Calculated properties

Compound  Symmetry  System  Functional  Smallest vertical quasi-particle gap at the G₀W₀ level with an r²SCAN reference [eV]  r2SCAN-based G0W0 direct–fundamental gap difference [eV]
Cs3AsSe4  Pnma  start: r²SCAN  G0W0@r2SCAN  3.36  0.00
Mo2Zn3O9  P21/m  start: r²SCAN  G0W0@r2SCAN  5.83  0.00
HgAs2O6  P-31m  -  G0W0@r2SCAN  3.82  0.76
CaSnB2O6  R-3  start: r²SCAN  G0W0@r2SCAN  7.38  0.35
GeSi4H2I  C2/m  start: r²SCAN  G0W0@r2SCAN  2.44  0.19
RbSbO3  R-3  start: r²SCAN  G0W0@r2SCAN  5.71  0.25